{"formula": "triclinic FeP3O9 (iron(III) metaphosphate)", "sg": "P-1", "xc": "r2SCAN+U", "hull distance [meV/atom]": 59, "density [g/cm^3]": 3.07, "experiment": "FeP3O9 (amorphous): density = 2.8 g/cm³ (melt-quenched glass)"}
{"formula": "hexagonal Hf6MnGa2 intermetallic", "sg": "P-62m", "xc": "r2SCAN", "electric field gradient V_zz at Mn [×10²¹ V/m²]": 7.31, "Mn quadrupolar asymmetry parameter η_Q": 0.01, "magnitude of e²qQ/h at the Mn site [MHz]": 58.3, "position of the highest-frequency peak in the manganese NQR spectrum [MHz]": 17.5, "electric field gradient V_zz at Ga [×10²¹ V/m²]": 8.82, "Ga quadrupolar asymmetry parameter η_Q": 0.01}